DFT (r2SCAN) run on monoclinic Ba2Sr5Ca2 (C2/m, no. 12) finished: average Bader volume of Ba = 51.7 Å3, average Bader volume of Sr = 56.2 Å3, average Bader volume of Ca = 62.4 Å3
DFT (r2SCAN) run on tetragonal YbNi4P2 (P4_2/mnm, no. 136) finished: EF-referenced center of mass of the occupied P 3p partial DOS = -5.00 eV
DFT (r2SCAN) run on tetragonal Y3Cu2Ag (P4/mmm, no. 123) finished: average partial charge on yttrium by Bader partitioning = 1.53 e, average partial charge on copper by Bader partitioning = -1.55 e, average partial charge on silver by Bader partitioning = -1.49 e
DFT (r2SCAN) run on orthorhombic Mo2Ni6P3 (Pmmn, no. 59) finished: unscreened free-carrier plasma energy ħω_p = 2.03 eV, lowest bare plasma energy over all polarisations = 1.86 eV, lowest plasmon excitation energy = 23.12 eV, solar-weighted absorptance of an optically thick sample = 42 %, fraction of daylight transmitted by a 10-nm-thick film = 22 %, width of the hyperbolic frequency range = 0.00 eV
DFT (r2SCAN) run on monoclinic RbCa(NH2)3 (C2/c, no. 15) finished: strongest infrared line wavenumber = 237 cm-1, maximum IR mode intensity = 407 km/mol, combined IR intensity of all vibrational modes = 2493 km/mol, ωLO,max = 3493 cm-1
DFT (r2SCAN) run on HfAuAl (F-43m), at 300 K finished: upper cut-off frequency enclosing 50% of the integrated spectral thermal conductivity κ(ω) for 100 nm grains = 75 cm-1, upper cut-off frequency enclosing 90% of the integrated spectral thermal conductivity κ(ω) for 100 nm grains = 144 cm-1
DFT (r2SCAN) run on orthorhombic Ti3GaC (Cmmm, no. 65) finished: bulk modulus B = 148 GPa
DFT (r2SCAN) run on trigonal copper(I) phosphate (Cu3PO4) (P-3m1, no. 164) finished: dν/dP of the highest-wavenumber mode = 0.5 cm-1/GPa, Gruneisen parameter of the highest phonon mode = 0.03, lowest mode Grüneisen parameter γi, excluding modes below 50 cm-1 = -2.6, bulk modulus of elasticity = 56 GPa
r²SCAN shifted to the HSE06 gap run on trigonal Rb3K(CO3)2 (P-3m1, no. 164) finished: zero-frequency electronic refractive index = 1.53, high-frequency dielectric constant = 2.35, RI at 589 nm = 1.55, static electronic birefringence = 0.100, Δn at 589 nm = 0.105, Abbe value = 66
r²SCAN+rVV10 run on monoclinic SiSeS (P2_1/c, no. 14), at 600 K finished: κph = 1.5 W m⁻¹ K⁻¹, lattice thermal conductivity κl in the absence of isotopic disorder = 1.6 W m⁻¹ K⁻¹, lattice contribution to the thermal conductivity with 100 nm grains = 1.3 W m⁻¹ K⁻¹, lattice component of thermal diffusivity = 0.98 mm²/s, isochoric volumetric heat capacity = 1.58 MJ/(m³ K), heat-capacity-weighted anharmonic phonon linewidth as a percentage of frequency = 2.4
BEEF-vdW against the same mixture relaxed again run on orthorhombic Ca2ReC2 (Pnma, no. 62), compare: mixture finished: formation energy from competing phases (BEEF-vdW) = 91 meV atom⁻¹
DFT (r2SCAN) run on hexagonal NbIrGa (P-62m, no. 189) finished: modulus of elasticity in shear = 104 GPa, Young's modulus of elasticity = 272 GPa, Poisson ratio = 0.30, D_calc = 12.7 g/cm^3, bulk modulus −V(∂P/∂V) = 227 GPa, elastic anisotropy index Aᵁ = 0.07
DFT (r2SCAN) run on trigonal Nb3V4W2 (P-3m1, no. 164) finished: Vzz at the W nucleus = 3.24 ×10²¹ V/m², asymmetry parameter of the electric field gradient at W = 0.10
MGGAC run on tetragonal Zn4NiAgGa2 (P4/mmm, no. 123) finished: DOS within ~0.2 eV of EF = 0.334 states/eV per atom
DFT (PBEsol) run on In4AlN3As2 (Cm), -1% uniaxial strain along [010] finished: DOS within ~0.2 eV of EF = 0.102 states/eV per atom, strain energy = 0.509 meV atom⁻¹, longitudinal stress in uniaxial tension (+) or compression (−) = -0.859 GPa
DFT (r2SCAN) run on tetragonal Ni9Sn2Te (P4/mmm, no. 123) finished: reflectance at a wavelength of 450 nm = 46 %, reflectance at a wavelength of 550 nm = 59 %, reflectance at a wavelength of 633 nm = 66 %, reflectance at a wavelength of 650 nm = 67 %
HSE06 with spin–orbit coupling run on monoclinic lead metavanadate (PbV2O6) (C2/m, no. 12), free carriers (electrons) (remark: The electrons are so heavy that they may hop rather than move in bands, which the calculation assumes) finished: thermopower at 900 K for a doping level of 1e+18 cm⁻³ = -849 uV/K, thermopower at 900 K for a doping level of 1e+19 cm⁻³ = -651 uV/K, thermopower at 900 K for a doping level of 1e+20 cm⁻³ = -452 uV/K, thermopower at 900 K for a doping level of 1e+21 cm⁻³ = -252 uV/K
r²SCANh run on w-aluminum nitride, +3% shear strain between [1-100] and [11-20] finished: computed Eg^dir = 5.639 eV; vs measured: unstrained AlN (wurtzite, P63mc): band gap = 6.2 eV (298 K)
r²SCAN+rVV10 run on orthorhombic Ba2GdInSe5 (Cmc2_1, no. 36), at 600 K finished: upper cut-off frequency enclosing 50% of the integrated spectral thermal conductivity κ(ω) for 100 nm grains = 41 cm-1, upper cut-off frequency enclosing 90% of the integrated spectral thermal conductivity κ(ω) for 100 nm grains = 93 cm-1
DFT (r2SCAN) run on Ca2HfZrO6 (P21/c), at 600 K finished: cutoff frequency for 50% of the phonon heat transport = 64 cm-1, cutoff frequency for 90% of the phonon heat transport = 299 cm-1
r²SCAN with HSE06 band edges run on monoclinic lithium tetrafluoroaurate (LiAuF4) (C2/c, no. 15), Eu_Li center, in the growth that favours it most finished: defect formation energy at mid-gap = 2.24 eV
r²SCAN+rVV10 with HSE06 band edges run on tetragonal AgCd2GaSe4 (I-42m, no. 121), N_Se center, in the growth that favours it most (remark: further charges may be stable) finished: defect formation energy at the valence band maximum (q = +2) = 4.60 eV, defect formation energy at the valence band maximum (q = +1) = 4.56 eV, defect formation energy at the valence band maximum (q = 0) = 3.67 eV, defect formation energy at the valence band maximum (q = -1) = 4.02 eV
DFT (r2SCAN) run on tetragonal LaRhIrP2 (P4/nmm, no. 129) finished: modulus of elasticity in shear = 76.7 GPa, Young's modulus of elasticity = 201 GPa, Poisson ratio = 0.31, D_calc = 9.65 g/cm^3, bulk modulus −V(∂P/∂V) = 174 GPa, elastic anisotropy index Aᵁ = 0.08
MACE-MPA-0 (machine-learned potential) run on tetragonal ZrRhAuZn (I-4m2, no. 119) finished: frequency of the lowest Γ-point optical mode (negative values denote imaginary frequencies) = 101.3 cm-1
r²SCAN+rVV10 run on orthorhombic selenium dioxide (SeO2) (P2_12_12_1, no. 19), (001) face, outermost layer O, subsurface Se finished: specific surface energy = 0.51 J/m²
DFT (r2SCAN) run on monoclinic Ba2SrLaO4 (P2/m, no. 10) finished: atomic volume = 18.9 Å³ per atom
DFT (r2SCAN) run on hexagonal LaAgIn (P-62m, no. 189) finished: unscreened free-carrier plasma energy ħω_p = 2.68 eV, lowest bare plasma energy over all polarisations = 2.21 eV, lowest plasmon excitation energy = 11.31 eV, plasmonic figure of merit −ε′/ε″ at 633 nm = 0.16, solar-weighted absorptance of an optically thick sample = 42 %, fraction of daylight transmitted by a 10-nm-thick film = 23 %
DFT (r2SCAN) run on TaMn2Pt9 (P4/mmm) finished: shortest Mn–Pt bond length = 2.74 Å, shortest Pt–Pt distance = 2.77 Å, shortest Ta–Pt bond length = 2.77 Å
r²SCAN+rVV10 run on PbCu(SO4)(OH)2 (P21/m) finished: √⟨u_a²⟩ of H at 298 K = 0.148 Å, H rms displacement from equilibrium along b, ⟨u_b²⟩^(1/2), at 298 K = 0.161 Å, square root of the c-axis mean-square displacement (MSD) of H at 298 K = 0.149 Å, √⟨u_a²⟩ of S at 298 K = 0.096 Å, S rms displacement from equilibrium along b, ⟨u_b²⟩^(1/2), at 298 K = 0.102 Å, square root of the c-axis mean-square displacement (MSD) of S at 298 K = 0.100 Å
DFT (r2SCAN) run on MgBeO2 (Pna21) finished: ΔHf = -2.87 eV atom⁻¹
DFT (r2SCAN) run on (0001)-oriented hexagonal CsNdO2 surface (P6_3/mmc, no. 194), outermost layer a half layer of Cs, subsurface O finished: specific surface energy = 0.38 J/m²
PET-OMAD-S+D3(BJ) (machine-learned potential) run on triclinic C2ClNO (P-1, no. 2), at 6 GPa finished: atomic volume = 12.3 Å³ per atom